Computed values

Within DSH, CH3Cl3Sn (space group Pnma) (at 6 GPa) is found to have a calculated band gap of 6.21 eV.